Simulation summary

Crystal; Symmetry; Functional; Result
orthorhombic FeScO₃; Pnma; r2SCAN+U; "unit cell volume 223.2 Å³; number of atoms in the cell 20"
monoclinic Nb₂Te₃Se₃; Pm; r2SCAN+D3(BJ); "unit cell volume 194.7 Å³; number of formula units Z 1; volume per atom 24.34 Å³"
Ga4As3Bi; Pmm2; r²SCAN; "unit cell volume (8 atoms) 198.7 Å³; volume per atom 24.83 Å³"
trigonal Na₂SeS; P3̄m1; r2SCAN+rVV10; "unit cell volume 183.3 Å³; number of formula units Z 2; volume per atom 22.91 Å³"
monoclinic SnVO₄; P2/c; HSE06; unit cell volume (Z = 2) 127.8 Å³
cubic uranium dioxide; Fm3̄m; PBE; "unit cell volume 159.5 Å³; number of atoms in the cell 12; volume per atom 13.29 Å³"
La2Ru4ZnSi3; P-4m2; r2SCAN+SOC; "unit cell volume (10 atoms) 177.5 Å³; volume per atom 17.75 Å³"
α-tetraphosphorus tetrasulfide; -; r2SCAN+D4; unit cell volume (Z = 4) 748.2 Å³
tetragonal YbNi₄P₂; P4₂/mnm; r²SCAN; "unit cell volume 175.5 Å³; number of atoms in the cell 14"
orthorhombic Zr₂NbIr; Ama2; GAM; "unit cell volume 304.9 Å³; number of formula units Z 4"
monoclinic PdRhCo₄Pt₂; P2/m; MACE-MPA-0 (machine-learned potential); unit cell volume (Z = 1) 107.7 Å³
orthorhombic PdAuSn₈; C222; PBE; unit cell volume (20 atoms) 522.8 Å³
trigonal MgZnSe₂; P3m1; PBE; "unit cell volume 100.7 Å³; number of formula units Z 1"
orthorhombic Si₅GeC₂Sn₂; Imm2; PBEsol; "unit cell volume 364.7 Å³; number of formula units Z 2"
body-centered cubic platinum; -; GFN1-xTB (tight binding); unit cell volume (2 atoms) 34.32 Å³
BaCa2LaCu; P4/mmm; r²SCAN; "unit cell volume (5 atoms) 198.0 Å³; volume per atom 39.61 Å³"
CrTaAs2; P-3m1; optPBE-vdW; "unit cell volume 70.27 Å³; number of formula units Z 1"
tetragonal Th(CO₃)₂; P4₂/nmc; r2SCAN+rVV10; "unit cell volume 252.2 Å³; number of atoms in the cell 18"
cubic Mn₃Ge; Pm3̄n; PBEsol; "unit cell volume 89.14 Å³; number of formula units Z 2; volume per atom 11.14 Å³"
Mo3Al2C; P4132; PBEsol; unit cell volume (Z = 4) 317.3 Å³
monoclinic NaBi(CO₃)₂; C2/c; r²SCAN; "unit cell volume (Z = 4) 495.2 Å³; volume per atom 12.38 Å³"
zincblende mercury telluride; -; r²SCAN; "unit cell volume (Z = 4) 283.9 Å³; volume per atom 35.49 Å³"
HfMo2O8; P-3m1; r²SCAN; "unit cell volume 182.5 Å³; number of formula units Z 1"
monoclinic VSiO₃; C2/c; r2SCAN+U; "unit cell volume 421.2 Å³; number of atoms in the cell 40; volume per atom 10.53 Å³"